Calculated properties

orthorhombic Zn3Sn4O7 in Cmc2_1 | DFT-HSE06 | calculated band gap 3.0 eV
monoclinic Sr2NbN3 in C2/c | DFT-r2SCAN | bulk elastic modulus 78 GPa
HfNiSi in Pnma | HSE06+SOC | intrinsic conductivity normalised by the relaxation time τ at 300 K 26 ×10¹⁸ per Ω m s | intrinsic conductivity normalised by the relaxation time τ at 600 K 29 ×10¹⁸ per Ω m s | intrinsic conductivity normalised by the relaxation time τ at 900 K 34 ×10¹⁸ per Ω m s
tetragonal La2CoIn in P4/mmm | DFT-r2SCAN | magnitude of C_Q(Co) 11.2 MHz | highest-frequency Co NQR line 2.41 MHz | main component V_zz of the EFG tensor at In -8.74 ×10²¹ V/m² | EFG asymmetry parameter η at the In site 0.00 | magnitude of C_Q(In) 163 MHz | highest-frequency In NQR line 27.2 MHz
rhombohedral HfZrSnO5 in R-3m | r2SCAN+rVV10 | calculated smallest direct gap 1.82 eV
monoclinic CsU(PO4)2 in C2/m | r2SCAN+U | energy above the ground-state hull 0.0 meV per atom | crystallographic density D_x 4.18 g/cm^3
monoclinic Rb2AlPu3O12 in C2/m | r2SCAN+U | magnitude of C_Q(Al) 4.74 MHz | highest-frequency Al NQR line 1.42 MHz
orthorhombic CH3N5 in P2_12_12_1 | r2SCAN+rVV10 | main component V_zz of the EFG tensor at C -1.54 ×10²¹ V/m² | EFG asymmetry parameter η at the C site 0.91
tetragonal Rh5Ir4Cu in P4/mmm | DFT-r2SCAN | reflectance (λ = 450 nm) 76 % | reflectance (λ = 550 nm) 78 % | reflectance (λ = 633 nm) 78 % | reflectance (λ = 650 nm) 78 %
cubic sodium chloride (100) deposited on tetragonal Bi2OS2(001), lattice match 2 | r2SCAN+rVV10 with HSE06 band edges | valence-band edge of the film above that of the substrate -2.06 eV | conduction-band edge of the film above that of the substrate 3.69 eV
tetragonal CdHgZn2Se4 in P-42m | vdW-DF2 | atomic volume 29 Å^3/atom
tetragonal Zn5Se4Te in I-4m2, ε_biax = -2% in the (100) plane | DFT-PBEsol | strain-induced change in total energy 6.792 meV per atom | mean in-plane normal stress in the tension-positive convention -2.342 GPa
tetragonal Cu2InAlTe4 in I-42m | r2SCAN+rVV10 | average Cu Bader charge 0.21 e | average In Bader charge 0.81 e | average Al Bader charge 1.96 e | average Te Bader charge -0.80 e
BaY2Se4 in Pnma, at 600 K | r2SCAN+rVV10 | cubic anharmonic force as a percentage of the harmonic force at classical thermal displacements 26 | four-phonon percentage of the total scattering rate of heat-carrying phonons 12 | 100 × κ_C/(κ_P + κ_C) 20
monoclinic AcCo4O8 in C2/m | r2SCAN+U | atomic volume 12 Å^3/atom
tetragonal Mg2Rh5InSi2 in P4/mbm | DFT-r2SCAN | atomic volume 15 Å^3/atom